Calculated properties

formula	symmetry	theory	result
rhombohedral MoSeTe	R3m	PET-OMAD-S+D3(BJ) (machine-learned potential)	unit-cell volume (hexagonal axes) 185.4 Å³; number of formula units Z 3
cubic SnV$_{4}$Nb	F$\bar{4}$3m	r²SCAN	volume of the conventional unit cell 366.5 Å³; number of formula units Z 4
tetragonal Sn$_{2}$Rh$_{4}$Sr	P4$_{2}$/mnm	r²SCAN	volume of the unit cell 267.7 Å³; number of formula units Z 2
rhombohedral Sn$_{2}$Si$_{3}$	R3m	PBEsol	volume of the conventional unit cell (hexagonal axes) 765.3 Å³; number of atoms in the cell 30; volume per atom 25.51 Å³
Hf2NbMoC4	R3m	r²SCAN	unit cell volume (hexagonal axes) 277.9 Å³; number of formula units Z 3
Ta3Os2	Cmm2	r²SCAN	conventional cell volume (Z = 12) 983.4 Å³; volume per atom 16.39 Å³
tetragonal Ga$_{2}$NiRhLa	I$\bar{4}$m2	rSCAN	unit-cell volume (10 atoms) 182.1 Å³
GaGe	F-43m	r²SCAN	unit cell volume 186.1 Å³; number of formula units Z 4; volume per atom 23.26 Å³